Compound  Symmetry  Case  Functional  Remark  Result
RuTa₂N₃ (101̄0)  P6̄2m  17.7 Å slab  DFT (r2SCAN)  -  density of electronic states g(E) within roughly 0.2 eV on either side of the Fermi level 0.499 states/eV per atom
InCu₃Sb₂  I4/mmm  -  WC  -  density of electronic states g(E) within roughly 0.2 eV on either side of the Fermi level 0.393 states/eV per atom
TaSiP  P4/nmm  -  rev-vdW-DF2  -  density of electronic states g(E) within roughly 0.2 eV on either side of the Fermi level 0.234 states/eV per atom; Hill shear modulus 114.8 GPa; Hill-averaged Young's modulus 283.2 GPa; C11 317.6 GPa; C12 102.5 GPa; C13 87.29 GPa
AlNiAuMn  Pmmm  -  DFT-PBEsol  not the ground state  density of electronic states g(E) within roughly 0.2 eV on either side of the Fermi level 0.815 states/eV per atom; mean Fermi velocity ⟨v_F⟩ 2.223 10⁵ m/s; spin polarization P close to the Fermi level -69.27 %; highest spin magnetic moment among all atomic sites 3.056 μB; MAE per atom (> 0 for easy axis) -0.149 meV atom⁻¹; K_u -1.791 MJ/m³
Al₃Ga₂Zr (001)  C2/c  7.8 Å slab  DFT (r2SCAN)  -  density of electronic states g(E) within roughly 0.2 eV on either side of the Fermi level 0.298 states/eV per atom
VNbZr₂N₄  P3m1  -  DFT-PBEsol  doubtful: the average over energy may be far from the value at the Fermi level itself, and can even change the other way  density of electronic states g(E) within roughly 0.2 eV on either side of the Fermi level 0.422 states/eV per atom
Sr2Ir2AlSi  P4mm  -4.5% biaxial strain in the (001) plane  DFT-PBEsol  -  density of electronic states g(E) within roughly 0.2 eV on either side of the Fermi level 0.711 states/eV per atom; strain energy 54.18 meV atom⁻¹; average in-plane stress (σ_xx + σ_yy)/2 (tensile > 0) -7.366 GPa
WNb₇  I4/mmm  -  rev-vdW-DF2  -  density of electronic states g(E) within roughly 0.2 eV on either side of the Fermi level 1.263 states/eV per atom